Calculated properties

compound; symmetry; method; result
tetragonal HoTl2In5; No. 123; r2SCAN meta-GGA; "conventional cell volume (Z = 2) 422.9 Å³; volume per atom 26.43 Å³"
orthorhombic Ti2NbZn; No. 65; SG4; "conventional cell volume 128.2 Å³; number of atoms in the cell 8; volume per atom 16.03 Å³"
orthorhombic MgNiSn3; No. 65; r2SCAN meta-GGA; conventional cell volume (20 atoms) 462.8 Å³
tetragonal Pb2Sn2Se3Te; No. 99; PET-OMAD-S (machine-learned potential); "conventional cell volume 231.6 Å³; number of formula units Z 1; volume per atom 28.95 Å³"
monoclinic SrO4; No. 15; r2SCAN meta-GGA; "conventional cell volume 247.9 Å³; number of formula units Z 4; volume per atom 12.39 Å³"
monoclinic Sn4Ge3C; No. 6; PET-OMAD-S (machine-learned potential); conventional cell volume (8 atoms) 200.2 Å³
monoclinic Sn3C2Ge; No. 8; r2SCAN meta-GGA; "conventional cell volume 235.6 Å³; number of formula units Z 2; volume per atom 19.63 Å³"
Sr2AgSn8; P4/mmm; r2SCAN meta-GGA; "conventional cell volume 307.8 Å³; number of formula units Z 1"
antifluorite Rb2Se; -; DFT (PBEsol); "conventional cell volume (Z = 4) 503.5 Å³; volume per atom 41.96 Å³"
HfMoO5; C2/c; r2SCAN meta-GGA; conventional cell volume (Z = 4) 453.3 Å³
hexagonal Sm3BeAlO7; No. 173; r2SCAN meta-GGA; conventional cell volume (24 atoms) 304.6 Å³
trigonal Ge2Te3I4; No. 164; r2SCAN+D4; "conventional cell volume 322.5 Å³; number of atoms in the cell 9; volume per atom 35.83 Å³"
Be2CdZnSe4; I-42m; DFT (PBEsol); "conventional cell volume 331.3 Å³; number of formula units Z 2; volume per atom 20.70 Å³"
trigonal ZrSn2S5Se; No. 156; MACE-MPA-0+D3(BJ) (machine-learned potential); "conventional cell volume 201.5 Å³; number of atoms in the cell 9"
tetragonal Ca4Pb2Bi; No. 122; DFT (PBEsol); "conventional cell volume 878.4 Å³; number of formula units Z 4; volume per atom 31.37 Å³"
C12H19BiCl2N2; P-1; r2SCAN+rVV10; conventional cell volume (Z = 2) 748.8 Å³